Simulation summary

Li₇Hf₁₄N₁₈ (C2/m, No. 12), compare: mixture by LDA against the same mixture relaxed again -> formation energy with respect to competing phases (LDA) -1 meV per atom